tetragonal RbNa2PS4 [#114]
functional: r²SCAN+rVV10 shifted to the HSE06 gap
onset of direct absorption at 1 per μm: 4.33 eV
theoretical onset above band gap: 0.73 eV
onset of direct absorption at 10 per μm: 5.29 eV
direct absorption at 589 nm: 0.00 per μm
efficiency of an ideal solar cell 0.5 μm thick by direct absorption: 0.0 %

hexagonal GdHBrCl [#187]
functional: r²SCAN+rVV10 shifted to the HSE06 gap
onset of direct absorption at 1 per μm: 5.15 eV
theoretical onset above band gap: 0.26 eV
onset of direct absorption at 10 per μm: 5.54 eV
direct absorption at 589 nm: 0.00 per μm
efficiency of an ideal solar cell 0.5 μm thick by direct absorption: 0.0 %

Sb2O(SO4)(TeO3) [P-1]
functional: r²SCAN shifted to the HSE06 gap
onset of direct absorption at 1 per μm: 4.88 eV
theoretical onset above band gap: 0.22 eV
onset of direct absorption at 10 per μm: 4.98 eV
direct absorption at 589 nm: 0.00 per μm
efficiency of an ideal solar cell 0.5 μm thick by direct absorption: 0.0 %

monoclinic BeIn2Br4 [#11]
functional: r²SCAN+rVV10 shifted to the HSE06 gap
onset of direct absorption at 1 per μm: 3.33 eV
theoretical onset above band gap: 0.12 eV
onset of direct absorption at 10 per μm: 3.75 eV
direct absorption at 589 nm: 0.00 per μm
efficiency of an ideal solar cell 0.5 μm thick by direct absorption: 2.0 %

monoclinic KSF5 [#9]
functional: r²SCAN shifted to the HSE06 gap
onset of direct absorption at 1 per μm: 7.32 eV
theoretical onset above band gap: 0.08 eV
onset of direct absorption at 10 per μm: 7.33 eV
direct absorption at 589 nm: 0.00 per μm
efficiency of an ideal solar cell 0.5 μm thick by direct absorption: 0.0 %

tetragonal KSb4F13 [#82]
functional: r²SCAN shifted to the HSE06 gap
onset of direct absorption at 1 per μm: 6.35 eV
theoretical onset above band gap: 0.23 eV
onset of direct absorption at 10 per μm: 6.56 eV
direct absorption at 589 nm: 0.00 per μm
efficiency of an ideal solar cell 0.5 μm thick by direct absorption: 0.0 %

orthorhombic C4H2N2O4 [#19]
functional: r²SCAN+rVV10 shifted to the HSE06 gap
onset of direct absorption at 1 per μm: 3.34 eV
theoretical onset above band gap: 0.15 eV
onset of direct absorption at 10 per μm: 4.39 eV
direct absorption at 589 nm: 0.00 per μm
efficiency of an ideal solar cell 0.5 μm thick by direct absorption: 1.9 %

monoclinic Ba2MnSi2O7 [#15]
functional: r²SCAN+U shifted to the HSE06 gap
onset of direct absorption at 1 per μm: 5.71 eV
theoretical onset above band gap: 1.08 eV
onset of direct absorption at 10 per μm: 6.79 eV
direct absorption at 589 nm: 0.00 per μm
efficiency of an ideal solar cell 0.5 μm thick by direct absorption: 0.0 %

monoclinic ZnMoO4 [#12]
functional: r²SCAN shifted to the HSE06 gap
onset of direct absorption at 1 per μm: 5.07 eV
theoretical onset above band gap: 0.14 eV
onset of direct absorption at 10 per μm: 5.26 eV
direct absorption at 589 nm: 0.00 per μm
efficiency of an ideal solar cell 0.5 μm thick by direct absorption: 0.0 %

monoclinic Ca2V2O7(O2) [#15]
functional: r²SCAN shifted to the HSE06 gap
onset of direct absorption at 1 per μm: 4.29 eV
theoretical onset above band gap: 0.19 eV
onset of direct absorption at 10 per μm: 5.51 eV
direct absorption at 589 nm: 0.00 per μm
efficiency of an ideal solar cell 0.5 μm thick by direct absorption: 0.0 %

ScZrTaO6 [P42nm]
functional: r²SCAN shifted to the HSE06 gap
onset of direct absorption at 1 per μm: 5.54 eV
theoretical onset above band gap: 0.61 eV
onset of direct absorption at 10 per μm: 5.58 eV
direct absorption at 589 nm: 0.00 per μm
efficiency of an ideal solar cell 0.5 μm thick by direct absorption: 0.0 %

AcNpO5 [Immm]
functional: r²SCAN shifted to the HSE06 gap + spin-orbit coupling
onset of direct absorption at 1 per μm: 2.94 eV
theoretical onset above band gap: 0.34 eV
onset of direct absorption at 10 per μm: 3.85 eV
direct absorption at 589 nm: 0.00 per μm
efficiency of an ideal solar cell 0.5 μm thick by direct absorption: 5.0 %